formula; space group; system; experiment; theory; result
CaBe₃O₄; #190; -; -; PBE; "wavenumber of the lowest-lying optical phonon at the Brillouin zone centre (negative if imaginary) -140.5 cm⁻¹; average ε_∞ 3.149; direction-averaged n(0) 1.775; Δn (n_e − n_o) 0.014"
NiSi₂; #225; -; -; r2SCAN; "wavenumber of the lowest-lying optical phonon at the Brillouin zone centre (negative if imaginary) 318.3 cm⁻¹; λ 0.269; mean free path of electrons at 300 K 14.27 nm"
delafossite CuAlO₂; #166; +1% biaxial strain in the (0001) plane; unstrained CuAlO2 (delafossite, R-3m): thermal conductivity = 3.5 W/(m K) (298 K), thermal conductivity = 3.5 W/(m K) (298 K, bulk material); PBEsol; "wavenumber of the lowest-lying optical phonon at the Brillouin zone centre (negative if imaginary) 154.6 cm⁻¹; average κ_L at 300 K 52.65 W/mK; in-plane (⊥ c) lattice thermal conductivity at 300 K 46.06 W/mK; direction-averaged lattice contribution to the thermal conductivity at 300 K with every element isotopically pure 53.41 W/mK"
Pb₆S₅Se; #164; -; -; PET-OMat-S (machine-learned potential); wavenumber of the lowest-lying optical phonon at the Brillouin zone centre (negative if imaginary) 24.25 cm⁻¹